Simulation summary

ScAgSSe in Cm, -1% biaxial strain in the (010) plane
functional: PBEsol
lowest optical phonon frequency at Γ (imaginary shown as negative): 61.17 1/cm